Na₂TiO₃ [C2/c, No. 15] was studied in r²SCAN, where its root-mean-square displacement of oxygen atoms along a at 298 K equals 0.082 angstrom, its r.m.s. amplitude of vibration of oxygen parallel to the b axis at 298 K equals 0.100 angstrom and its root-mean-square displacement of oxygen along the c axis at 298 K equals 0.086 angstrom.
BaMn₃(P₂O₇)₂ [P2₁/c, No. 14] was studied in r²SCAN+U, where its root-mean-square displacement of barium atoms along a at 298 K equals 0.085 angstrom, its r.m.s. amplitude of vibration of barium parallel to the b axis at 298 K equals 0.106 angstrom, its root-mean-square displacement of barium along the c axis at 298 K equals 0.084 angstrom, its root-mean-square displacement of manganese atoms along a at 298 K equals 0.083 angstrom, its r.m.s. amplitude of vibration of manganese parallel to the b axis at 298 K equals 0.088 angstrom and its root-mean-square displacement of manganese along the c axis at 298 K equals 0.085 angstrom.
HoCrTeO₆ [P3̄1c, No. 163] was studied in r²SCAN+U, where its root-mean-square displacement of holmium along the c axis at 298 K equals 0.059 angstrom, its Ho RMS displacement ⊥ c at 298 K equals 0.068 angstrom, its root-mean-square displacement of chromium along the c axis at 298 K equals 0.067 angstrom, its Cr RMS displacement ⊥ c at 298 K equals 0.054 angstrom, its root-mean-square displacement of tellurium along the c axis at 298 K equals 0.058 angstrom and its Te RMS displacement ⊥ c at 298 K equals 0.050 angstrom.
Within r²SCAN, L10 FePt [P4/mmm] is found to have a root-mean-square displacement of iron along the c axis at 298 K of 0.064 angstrom, a Fe RMS displacement ⊥ c at 298 K of 0.086 angstrom, a root-mean-square displacement of platinum along the c axis at 298 K of 0.081 angstrom and a Pt RMS displacement ⊥ c at 298 K of 0.060 angstrom.